{"formula": "Ca2CoO4", "sg": "Immm", "xc": "r2SCAN+U", "convex hull distance ΔE_hull [meV/atom]": 76, "density of states at the Fermi level [per eV per atom]": 0.24, "bare electronic specific heat coefficient γ [mJ/(mol K²)]": 3.92, "density [g/cm3]": 4.24}
{"formula": "orthorhombic Hf-V-Fe compound HfVFe", "sg": "Imma", "xc": "r2SCAN", "convex hull distance ΔE_hull [meV/atom]": 0.0, "cohesive energy E_c [eV/atom]": 5.39, "density of states at the Fermi level [per eV per atom]": 0.61, "bare electronic specific heat coefficient γ [mJ/(mol K²)]": 4.29, "density [g/cm3]": 10.33, "spin-orbit-corrected formation energy per atom [eV/atom]": -0.160}
{"formula": "hexagonal zirconium titanium silicide ZrTiSi", "sg": "P-62m", "xc": "PBEsol+DMFT", "γ [mJ/(mol K²)]": 4.557}
{"formula": "tetragonal Y-Sc-Sn compound YScSn", "sg": "I4/mmm", "xc": "r2SCAN", "convex hull distance ΔE_hull [meV/atom]": 0.0, "cohesive energy E_c [eV/atom]": 4.56, "density of states at the Fermi level [per eV per atom]": 0.62, "bare electronic specific heat coefficient γ [mJ/(mol K²)]": 4.41, "density [g/cm3]": 5.25, "spin-orbit-corrected formation energy per atom [eV/atom]": -0.763}
{"formula": "RhAl8", "sg": "I4/mmm", "case": "(110) surface, 11.9 Å film", "xc": "PBEsol+DMFT", "γ [mJ/(mol K²)]": 11.457}
{"formula": "amorphous germanium-tellurium-selenium (31 at.% Ge, 56 at.% Te and 13 at.% Se)", "xc": "r2SCAN+rVV10", "remark": "a learned potential made the glass", "S_vib(300 K) [k_B per atom]": 5.53, "ZPVE [meV/atom]": 21.5}
{"formula": "orthorhombic Y-Zn-Bi compound Y5ZnBi2", "sg": "Pnma", "xc": "r2SCAN+rVV10", "convex hull distance ΔE_hull [meV/atom]": 0.0, "cohesive energy E_c [eV/atom]": 4.27, "density of states at the Fermi level [per eV per atom]": 0.42, "bare electronic specific heat coefficient γ [mJ/(mol K²)]": 8.00, "density [g/cm3]": 6.84, "spin-orbit-corrected formation energy per atom [eV/atom]": -0.685}
{"formula": "cubic silver lead antimonide AgPbSb", "sg": "F-43m", "xc": "r2SCAN", "minimum optical phonon frequency ω_min at the Γ point (imaginary modes negative) [cm-1]": 49.50, "mean linear thermal expansivity at room temperature [10⁻⁶/K]": 24.74, "Grüneisen γ(300 K)": 2.947, "heat capacity at constant pressure (300 K) [J/(mol K)]": 78.75, "entropy at 298.15 K [J/(mol K)]": 164.16}
{"formula": "tetragonal lanthanum scandium silver oxide La2ScAgO", "sg": "P4/mmm", "xc": "r2SCAN", "convex hull distance ΔE_hull [meV/atom]": 91, "cohesive energy E_c [eV/atom]": 4.84, "density of states at the Fermi level [per eV per atom]": 0.90, "bare electronic specific heat coefficient γ [mJ/(mol K²)]": 10.60, "density [g/cm3]": 6.38}
{"formula": "hexagonal hafnium niobium nitride HfNbN2", "sg": "P-6m2", "case": "superlattice, 1/1 stacking", "xc": "PBEsol+DMFT", "γ [mJ/(mol K²)]": 3.068}
{"formula": "V4MoAl", "sg": "P4/mmm", "xc": "PBEsol+DMFT", "γ [mJ/(mol K²)]": 12.042}
{"formula": "orthorhombic Y-Sc-Ir compound YSc3Ir2", "sg": "Pmc21", "xc": "r2SCAN", "convex hull distance ΔE_hull [meV/atom]": 22, "cohesive energy E_c [eV/atom]": 5.90, "density of states at the Fermi level [per eV per atom]": 0.99, "bare electronic specific heat coefficient γ [mJ/(mol K²)]": 13.98, "density [g/cm3]": 8.04, "spin-orbit-corrected formation energy per atom [eV/atom]": -0.824}
{"formula": "rhombohedral Ca6Tc2N6H", "sg": "R-3", "xc": "r2SCAN", "convex hull distance ΔE_hull [meV/atom]": 0.0, "cohesive energy E_c [eV/atom]": 4.75, "density of states at the Fermi level [per eV per atom]": 0.39, "bare electronic specific heat coefficient γ [mJ/(mol K²)]": 14.0, "density [g/cm3]": 3.91}
{"formula": "BaCrTe3", "sg": "Pbcm", "xc": "r2SCAN+rVV10", "convex hull distance ΔE_hull [meV/atom]": 66, "cohesive energy E_c [eV/atom]": 3.71, "density of states at the Fermi level [per eV per atom]": 0.19, "bare electronic specific heat coefficient γ [mJ/(mol K²)]": 2.25, "density [g/cm3]": 6.20, "spin-orbit-corrected formation energy per atom [eV/atom]": -1.010}
{"formula": "Ba2Pd3As2", "sg": "P21/c", "xc": "r2SCAN+rVV10", "convex hull distance ΔE_hull [meV/atom]": 60, "cohesive energy E_c [eV/atom]": 4.32, "density of states at the Fermi level [per eV per atom]": 0.15, "bare electronic specific heat coefficient γ [mJ/(mol K²)]": 2.38, "density [g/cm3]": 7.05}
{"formula": "rhombohedral Ta-Co-Ni compound TaCo2Ni", "sg": "R-3m", "case": "(0001) surface plane, d_slab = 12.3 Å", "xc": "PBEsol+DMFT", "γ [mJ/(mol K²)]": 24.880}
{"formula": "Sr2Pd3CuAl4", "sg": "P-4m2", "xc": "r2SCAN", "convex hull distance ΔE_hull [meV/atom]": 42, "cohesive energy E_c [eV/atom]": 4.05, "density of states at the Fermi level [per eV per atom]": 0.51, "bare electronic specific heat coefficient γ [mJ/(mol K²)]": 12.1, "density [g/cm3]": 5.56}
{"formula": "K4(SeS)(CO3)", "sg": "P3m1", "xc": "a learned potential, harmonic, on a structure that the potential relaxed and DFT didn't", "first phononic band gap edge ratio from a machine-learned interatomic potential (upper/lower, 1 when there is no gap)": 1.51, "vibrational zero-point energy calculated with a machine learning force field [meV/atom]": 59.6, "harmonic lattice entropy at 298 K from ML force field phonons [J/(mol K)]": 320}
{"formula": "tetragonal Nb-Pt compound NbPt3", "sg": "I4/mmm", "xc": "PBEsol+DMFT", "γ [mJ/(mol K²)]": 5.348}
{"formula": "TaNi15Sb4", "sg": "P4/mmm", "xc": "r2SCAN", "convex hull distance ΔE_hull [meV/atom]": 36, "cohesive energy E_c [eV/atom]": 4.53, "density of states at the Fermi level [per eV per atom]": 0.68, "bare electronic specific heat coefficient γ [mJ/(mol K²)]": 32.2, "density [g/cm3]": 10.29, "spin-orbit-corrected formation energy per atom [eV/atom]": -0.133}
{"formula": "antiperovskite Fe3SnC", "xc": "r2SCAN", "convex hull distance ΔE_hull [meV/atom]": 171, "cohesive energy E_c [eV/atom]": 4.80, "density of states at the Fermi level [per eV per atom]": 0.42, "bare electronic specific heat coefficient γ [mJ/(mol K²)]": 4.90, "density [g/cm3]": 8.17, "spin-orbit-corrected formation energy per atom [eV/atom]": 0.172}
{"formula": "Sc3TiSn2N2", "sg": "P3m1", "case": "+1.6% biaxial strain in the (0001) plane", "xc": "PBEsol+DMFT", "γ [mJ/(mol K²)]": 8.824}
{"formula": "tetragonal La-Y-Ag compound LaY3Ag4", "sg": "P4/mmm", "xc": "r2SCAN", "convex hull distance ΔE_hull [meV/atom]": 4, "cohesive energy E_c [eV/atom]": 3.78, "density of states at the Fermi level [per eV per atom]": 0.64, "bare electronic specific heat coefficient γ [mJ/(mol K²)]": 12.08, "density [g/cm3]": 7.03}
{"formula": "monoclinic Sc-Mg-Co compound Sc4Mg5Co2", "sg": "P2/m", "xc": "r2SCAN", "convex hull distance ΔE_hull [meV/atom]": 88, "cohesive energy E_c [eV/atom]": 3.19, "density of states at the Fermi level [per eV per atom]": 0.71, "bare electronic specific heat coefficient γ [mJ/(mol K²)]": 18.4, "density [g/cm3]": 2.99}